compound, symmetry, functional, remark, result
Co-Al compound Co2Al3, "I4/mmm, No. 139", PBEsol, -, volume of the conventional unit cell (10 atoms) 121.0 Å³; volume per atom 12.10 Å³
Hf6MoW2Pd3, Cmmm, r2SCAN, -, cell volume 435.0 Å³; number of atoms in the cell 24
TaNbWS6, Cm, rev-vdW-DF2, -, unit cell volume (18 atoms) 345.2 Å³
indium monophosphide, -, r2SCAN, -, volume of the conventional unit cell 206.1 Å³; number of atoms in the cell 8
YSi2, P6/mmm, r²SCAN-L, -, cell volume V (Z = 1) 56.97 Å³
rubidium manganese vanadium bromide RbMnVBr6, "P312, No. 149", r2SCAN, -, unit cell volume 306.6 Å³; number of atoms in the cell 9
Y5Sn3, P63/mcm, vdW-DF2, -, cell volume V 483.8 Å³; number of atoms in the cell 16
magnesium technetium germanide MgTcGe4, "I4/mcm, No. 140", r2SCAN, -, unit cell volume 416.6 Å³; number of formula units Z 4; volume per atom 17.36 Å³
SnZrSi2O8, "I-4m2, No. 119", PBEsol, -, conventional cell volume (Z = 2) 260.3 Å³; volume per atom 10.85 Å³
AcMnTeO6, P312, PBEsol, doubtful, unit cell volume (Z = 1) 124.0 Å³
Sc3C2Cl, "P-3m1, No. 164", rev-vdW-DF2, -, unit-cell volume 88.80 Å³; number of atoms in the cell 6; volume per atom 14.80 Å³
Bi2SbS, "R-3m, No. 166", PBEsol, -, "volume of the unit cell (hexagonal axes, Z = 3) 331.4 Å³; volume per atom 27.62 Å³"
zirconium nickel silicide Zr3NiSi2, "Pnma, No. 62", r2SCAN, -, unit cell volume 426.0 Å³; number of atoms in the cell 24
Mo-Zn compound Mo2Zn, "P-3m1, No. 164", r2SCAN, -, unit cell volume (3 atoms) 45.30 Å³
rubidium sodium fluoride Rb3NaF4, "R-3m, No. 166", r2SCAN, -, conventional cell volume (hexagonal axes) 468.0 Å³; number of formula units Z 3
W-Ir-Co compound WIr2Co, "Ama2, No. 40", PBEsol, -, unit cell volume 214.5 Å³; number of atoms in the cell 16; volume per atom 13.40 Å³